Simulation summary

DFT-r2SCAN predicts that LaAl3 (space group #63) has a magnetic moment per formula unit of 0.00 μB.
r2SCAN+rVV10 gives TlIrS2 (space group #166) a net moment per formula unit of 0.00 μB.
DFT-PBEsol gives Mn2SiSe4 (space group #65) a magnetic moment of 0.00 μB per formula unit.
r2SCAN+rVV10 predicts that Ag2SrSiS4 (space group #23) has a total magnetic moment per formula unit of 0.00 μB.
DFT-PBE gives Sb2TiAlO6 (space group #25) (remark: another spin order may be lower) a net magnetic moment of 0.64 μB/formula unit.
DFT-r2SCAN predicts that Sr6Hg4Si (space group P4/mmm) has a total magnetic moment of 0.00 μB/formula unit.
r2SCAN+rVV10 predicts that CuSnIrS4 (space group Imma) has a M_tot per f.u. of 0.00 Bohr magnetons.
DFT-r2SCAN gives L21 Pd2MnIn a M_tot per f.u. of 4.4 Bohr magnetons.
DFT-HSE06 predicts that ZnSeO4 (space group #82) has a net magnetic moment of 0.00 μB/formula unit.
DFT-r2SCAN predicts that HoNi4Zn8 (space group #139) (remark: 4f moments left out) has a total spin moment of 0.00 μB per formula unit.
DFT-r2SCAN predicts that AgFeS2 (space group #160) has a magnetic moment of 0.00 μB per formula unit.
DFT-PBE gives Li3Ho3Bi4 (space group I-43d) (remark: 4f moments left out) a total spin moment per formula unit of 0.00 μB.
r2SCAN+rVV10 predicts that Mg8Hg7TcTe16 (space group #160) has a total spin moment of 0.00 μB/formula unit.
DFT-PBEsol gives Mn2W (space group C2/m) (remark: another spin order may be lower) a net magnetic moment of 2.26 μB/formula unit.
DFT-PBEsol gives USnTe (space group P4/nmm) a magnetic moment of 0.00 μB per formula unit.
WC predicts that Co6PtPd (space group Fm-3m) has a magnetic moment of 10.77 μB/formula unit.
DFT-r2SCAN gives Nb4Mn2Be5Si (space group #38) a net magnetic moment of 0.00 μB/formula unit.
DFT-r2SCAN predicts that MgPdC (space group P3) (remark: the magnetic order is undecided) has a net moment of 0.10 μB/formula unit.
DFT-r2SCAN gives LuCuGa3 (space group Cmcm) a magnetic moment of 0.00 μB/formula unit.
DFT-r2SCAN predicts that GdNi9In2 (space group #127) has a net magnetic moment of 0.00 μB/formula unit.
MS2 predicts that SmCrO3 (space group #62) (remark: in its own antiferromagnetic order; 4f moments left out) has a magnetic moment per formula unit of 0.00 μB.
DFT-r2SCAN gives NaVSiO5 (space group #15) a magnetic moment of 0.00 μB/formula unit.
DFT-r2SCAN gives Ta2H (space group C2/m) a net magnetic moment of 0.00 μB/formula unit.
r2SCAN+rVV10 predicts that Cs2PtTe4Se12 (space group #117) has a net moment of 0.00 μB/formula unit.